First-principles data

crystal & symmetry & theory & result \\
\hline
Y$_{2}$AuSi & P2$_{1}$/m, #11 & r²SCAN & imaginary dielectric function ε$_{2}$ (interband only) at 3 eV 8.0; imaginary dielectric function ε$_{2}$ (interband only) at 5 eV 8.6 \\
Ta$_{2}$VSb & Ama2, #40 & r²SCAN & imaginary dielectric function ε$_{2}$ (interband only) at 3 eV 19; imaginary dielectric function ε$_{2}$ (interband only) at 5 eV 12 \\
SmMg2Cu9 & P63/mmc & r²SCAN & imaginary dielectric function ε$_{2}$ (interband only) at 0.5 eV 174; imaginary dielectric function ε$_{2}$ (interband only) at 0.75 eV 84; imaginary dielectric function ε$_{2}$ (interband only) at 1 eV 46; imaginary dielectric function ε$_{2}$ (interband only) at 1.25 eV 26; imaginary dielectric function ε$_{2}$ (interband only) at 1.5 eV 15; imaginary dielectric function ε$_{2}$ (interband only) at 2 eV 8.4 \\
Mg$_{8}$PtSn$_{2}$ & Immm, #71 & r²SCAN & imaginary dielectric function ε$_{2}$ (interband only) at 0.5 eV 30; imaginary dielectric function ε$_{2}$ (interband only) at 0.75 eV 26; imaginary dielectric function ε$_{2}$ (interband only) at 1 eV 23; imaginary dielectric function ε$_{2}$ (interband only) at 1.25 eV 25; imaginary dielectric function ε$_{2}$ (interband only) at 1.5 eV 38; imaginary dielectric function ε$_{2}$ (interband only) at 2 eV 42 \\
La$_{3}$BiNSe & P2$_{1}$/m, #11 & r2SCAN+rVV10 & imaginary dielectric function ε$_{2}$ (interband only) at 3 eV 6.9; imaginary dielectric function ε$_{2}$ (interband only) at 5 eV 7.9 \\
La$_{2}$Pt$_{3}$GaSn$_{4}$ & P$\bar{4}$m2, #115 & r²SCAN & imaginary dielectric function ε$_{2}$ (interband only) at 0.5 eV 60; imaginary dielectric function ε$_{2}$ (interband only) at 0.75 eV 26; imaginary dielectric function ε$_{2}$ (interband only) at 1 eV 25; imaginary dielectric function ε$_{2}$ (interband only) at 1.25 eV 21; imaginary dielectric function ε$_{2}$ (interband only) at 1.5 eV 22; imaginary dielectric function ε$_{2}$ (interband only) at 2 eV 17 \\
HfNbNi$_{6}$ & P$\bar{6}$m2, #187 & r²SCAN & imaginary dielectric function ε$_{2}$ (interband only) at 0.5 eV 24; imaginary dielectric function ε$_{2}$ (interband only) at 0.75 eV 22; imaginary dielectric function ε$_{2}$ (interband only) at 1 eV 26; imaginary dielectric function ε$_{2}$ (interband only) at 1.25 eV 39; imaginary dielectric function ε$_{2}$ (interband only) at 1.5 eV 40; imaginary dielectric function ε$_{2}$ (interband only) at 2 eV 40 \\
CuNb$_{4}$C$_{2}$S$_{4}$ & P3m1, #156 & r2SCAN+rVV10 & imaginary dielectric function ε$_{2}$ (interband only) at 0.5 eV 34; imaginary dielectric function ε$_{2}$ (interband only) at 0.75 eV 21; imaginary dielectric function ε$_{2}$ (interband only) at 1 eV 13; imaginary dielectric function ε$_{2}$ (interband only) at 1.25 eV 7.7; imaginary dielectric function ε$_{2}$ (interband only) at 1.5 eV 7.1; imaginary dielectric function ε$_{2}$ (interband only) at 2 eV 11 \\